CrB-type YGe, neutral Y vacancy (V$_{Y}$), Y-rich regime by DFT (r2SCAN) => unrelaxed defect formation energy 3.38 eV
BiIn2SbTe4 (space group P2/m) by r2SCAN+rVV10 (remark: may be too low, without LO-TO splitting) => max. phonon frequency 138 cm⁻¹
Zn(NH$_3$)CO$_3$ (space group Pna2$_1$, #33), O interstitial (O$_{i}$) by hybrid DFT (HSE06) (remark: further charges may be stable) => transition level ε(0/2−) measured from the VBM 3.20 eV, transition level ε(0/2−) measured down from the CBM 2.60 eV
neodymium rhodium carbide (NdRh3C) (space group Pm-3m, cubic), (110) slab, top layer a half-occupied layer of Rh, then NdRhC by DFT (r2SCAN) => electron work function 3.59 eV
MnCrSb$_2$O$_8$ (space group Cmmm, #65), calculated at 600 K by r2SCAN+U => lattice thermal conductivity 12 W m⁻¹ K⁻¹, isotope-pure lattice thermal conductivity (LTC) 12 W m⁻¹ K⁻¹, lattice thermal conductivity at a grain size of 100 nm 8.9 W m⁻¹ K⁻¹, lattice thermal diffusivity 3.6 mm²/s, isochoric heat capacity Cv 3.42 MJ/(m³ K), heat-capacity-weighted anharmonic phonon linewidth as a percentage of frequency 2.2
Tl$_4$La$_3$YS$_8$ (space group R$\bar{3}$m, #166) by r2SCAN+rVV10 => minimum Y–S interatomic distance 2.78 Å, minimum La–S interatomic distance 2.87 Å, minimum Tl–S interatomic distance 3.23 Å
Sc$_6$GeTe$_3$S$_2$ (space group C2/m, #12) by DFT (r2SCAN) => reflection dip wavelength λ$_{dip}$ 450 nm, reflectance at the dip 31 %
CuAl(SO$_4$)$_2$ (space group C2/m, #12) by DFT (r2SCAN) => n-type DOS effective mass 0.65 m_0, CB effective density of states at room temperature 1.3e+19 per cm³, energy separation to the next conduction band 2.20 eV, m$_h$ 18 m_0, hole density-of-states effective mass 20 m_0, 300 K effective density of valence-band states N$_V$ 2.3e+21 per cm³
SrPdP$_2$O$_7$ (space group Imma, #74) by DFT (r2SCAN) => stiffness matrix element C$_{11}$ 77.8 GPa, stiffness matrix element C$_{12}$ 49.6 GPa, stiffness matrix element C$_{13}$ 38.2 GPa, stiffness matrix element C$_{22}$ 130 GPa, stiffness matrix element C$_{23}$ 56.5 GPa, stiffness matrix element C$_{33}$ 173 GPa
Ag$_2$CdSiTe$_4$ (space group I$\bar{4}$2m, #121), Cd vacancy (V$_{Cd}$), optimal growth conditions for forming the defect by r2SCAN+rVV10 with HSE06 band edges (remark: further charges may be stable) => defect formation energy ΔH$_D$,q (q = +2, E$_F$ = E$_V$) 2.00 eV, defect formation energy ΔH$_D$,q (q = -1, E$_F$ = E$_V$) 1.43 eV, defect formation energy ΔH$_D$,q (q = -2, E$_F$ = E$_V$) 1.65 eV
LaYTe$_6$ (space group Amm2, #38) by r2SCAN+rVV10 => unscreened intraband plasma energy 5.82 eV, minimum unscreened ħω_p over polarizations 0.61 eV, lowest bulk plasmon energy 15.90 eV, −ε$_1$/ε$_2$ at 633 nm 0.90, opaque-surface solar absorptance α$_{sol}$ 42 %
RuPtO$_4$(010) surface (space group P2$_1$/c, #14), thickness t = 9.0 Å by DFT (LDA) => electron work function 6.52 eV
CaRuO$_4$ (space group I4$_1$/a, #88) by LAK (remark: not the ground state) => net magnetic moment μ 0.33 μ_B/atom
LiCoCl$_3$ (space group P2$_1$/m, #11) by r2SCAN+U+rVV10 => hole density-of-states effective mass 3.3 m_0, 300 K effective density of valence-band states N$_V$ 1.5e+20 per cm³, separation of the two highest valence bands in the VBM spin channel 0.09 eV
Mg14NiZn (space group Amm2) by DFT (r2SCAN) => electronic density of states at the Fermi level N(E$_F$) 0.32 per eV per atom
Ca$_4$Rh$_7$Sn$_6$ (space group Im$\bar{3}$m, #229) by DFT (r2SCAN) => L* value 80, CIELAB a* -2, CIELAB yellow-blue coordinate b* 3, chroma in the CIE L*a*b* colour space 3
ZnInGaTeS$_3$ (space group P1, #1) by r2SCAN+rVV10 and r2SCAN => α$_e$ 0.537, polaron binding energy for electrons 18 meV, m*$_{pol}$ (electron) 0.23 m_0, Fröhlich coupling constant α for holes 1.12, binding energy E$_{pol}$ of a hole polaron 36 meV, mean polar LO phonon energy 33 meV
V$_6$MoCr$_3$ (space group P2$_1$/m, #11) by DFT (r2SCAN) => ΔH$_f$ 0.00 eV/atom
Cs$_3$SbBr$_6$ (space group P4$_2$/m, #84) by r2SCAN+rVV10 => stiffness matrix element C$_{11}$ 28.8 GPa, stiffness matrix element C$_{12}$ 12.5 GPa, stiffness matrix element C$_{13}$ 9.8 GPa, stiffness matrix element C$_{33}$ 25.8 GPa, stiffness matrix element C$_{44}$ 8.1 GPa, stiffness matrix element C$_{66}$ 7.8 GPa
ReRh$_2$ (space group Immm, #71) by HISS (remark: without LO-TO splitting) => highest phonon wavenumber at q = 0 (without LO–TO splitting) 256 cm⁻¹
Sr$_2$GaAlS$_5$ (space group Cmc2$_1$, #36) by r2SCAN with spin–orbit coupling => spin-orbit-induced spin splitting in the valence band 0.00 meV, spin-splitting energy ΔE (CB) 0.00 meV
C24H16F4I2N2 (space group P-1) by r2SCAN+rVV10 => distance to the convex hull 302 meV atom⁻¹, E$_{coh}$ 5.10 eV/atom, theoretical density 2.09 g/cm³, formation enthalpy with spin-orbit coupling -0.136 eV/atom
ScAgGe(10$\bar{1}$0) surface (space group P$\bar{6}$2m, #189), terminated by a half-occupied layer of ScAgGe over Ag by DFT (r2SCAN) => surface energy 1.47 J m-2
R-3m Sb(0001) on P42/mnm GeO2(100) by r2SCAN+rVV10 (remark: this method failed a lab check: work of separation) => W$_{sep}$ 0.307 J m-2